| crystal | space group | functional | smallest distance between the centers of two waveguides for 1550 nm light [nm] |
|---|---|---|---|
| Al₂CTe | I4̄2d, No. 122 | MPB, on r²SCAN with the gap of HSE06 | 1270 |